DFT results

Task: estimate the r²SCAN+U result for In<sub>2</sub>MoSbO<sub>8</sub> (Cmmm, no. 65).
Answer: heat capacity C<sub>v</sub> at 50 K 30 J/(mol K), heat capacity C<sub>v</sub> at 100 K 88 J/(mol K), heat capacity C<sub>v</sub> at 200 K 175 J/(mol K), heat capacity C<sub>v</sub> at 298 K 224 J/(mol K), heat capacity C<sub>v</sub> at 600 K 276 J/(mol K) and heat capacity C<sub>v</sub> at 1000 K 290 J/(mol K)

Task: estimate the r2SCAN result for Ba<sub>4</sub>Cu<sub>3</sub>ScO<sub>9</sub> (Pm-3n, no. 223).
Answer: heat capacity C<sub>v</sub> at 50 K 68 J/(mol K), heat capacity C<sub>v</sub> at 100 K 180 J/(mol K), heat capacity C<sub>v</sub> at 200 K 309 J/(mol K), heat capacity C<sub>v</sub> at 298 K 360 J/(mol K), heat capacity C<sub>v</sub> at 600 K 406 J/(mol K) and heat capacity C<sub>v</sub> at 1000 K 416 J/(mol K)

Task: estimate the r²SCAN+rVV10 result for K2NaGaAs2 (Ibam).
Answer: heat capacity C<sub>v</sub> at 50 K 57.0 J/(mol K), heat capacity C<sub>v</sub> at 100 K 108.6 J/(mol K), heat capacity C<sub>v</sub> at 200 K 136.8 J/(mol K), heat capacity C<sub>v</sub> at 298 K 144.0 J/(mol K), heat capacity C<sub>v</sub> at 600 K 148.2 J/(mol K) and heat capacity C<sub>v</sub> at 1000 K 149.4 J/(mol K)

Task: estimate the r²SCAN+rVV10 result for FrGeCl<sub>3</sub> (R3m, no. 160).
Answer: heat capacity C<sub>v</sub> at 50 K 67.0 J/(mol K), heat capacity C<sub>v</sub> at 100 K 97.5 J/(mol K), heat capacity C<sub>v</sub> at 200 K 115.5 J/(mol K), heat capacity C<sub>v</sub> at 298 K 120.5 J/(mol K), heat capacity C<sub>v</sub> at 600 K 123.5 J/(mol K) and heat capacity C<sub>v</sub> at 1000 K 124.5 J/(mol K)